Calculated properties

Within PBEsol, C5H10N2Se2 (No. 15) (remark: doubtful: it includes the strain energy of another functional's geometry) is found to have an enthalpy of formation of -0.05 eV atom⁻¹. Within PBEsol, Zn2Ni3In (No. 166) is found to have an enthalpy of formation of 0.05 eV atom⁻¹. In5P3S3 (No. 25) was studied in r2SCAN+rVV10, where its enthalpy of formation equals -0.50 eV atom⁻¹. Within HSE06, Sr2AgSb (No. 166) (remark: doubtful: it includes the strain energy of another functional's geometry) is found to have an enthalpy of formation of -0.76 eV atom⁻¹. Pb(XeF2)3(PF6)2 (No. 12) was studied in r2SCAN+rVV10, where its enthalpy of formation equals -2.04 eV atom⁻¹. Mg2Ag6Al (P42/mnm) was studied in r²SCAN, where its enthalpy of formation equals -0.13 eV atom⁻¹. Mn3Ru (No. 63) was studied in r²SCAN, where its enthalpy of formation equals -0.13 eV atom⁻¹. MnZnSb (P21/m) was studied in r2SCAN+rVV10, where its enthalpy of formation equals -0.13 eV atom⁻¹. In3GaP3As (No. 38) was studied in revTPSS (remark: doubtful: it includes the strain energy of another functional's geometry), where its enthalpy of formation equals -0.19 eV atom⁻¹. ScIr3Ge7 (No. 167) was studied in r²SCAN, where its enthalpy of formation equals -0.40 eV atom⁻¹. Within r²SCAN, Y3MoN5 (No. 57) is found to have an enthalpy of formation of -1.37 eV atom⁻¹. Within MS2, Li2WO3(TeO3) (No. 14) is found to have an enthalpy of formation of -1.92 eV atom⁻¹.